Simulation summary

NeCs2PdI6 (Fm-3m) by HSE06 => calculated E_g^dir 1.01 eV
potassium sodium aluminum fluoride (K2NaAlF6) (Fm-3m) by HSE06 => calculated E_g^dir 9.65 eV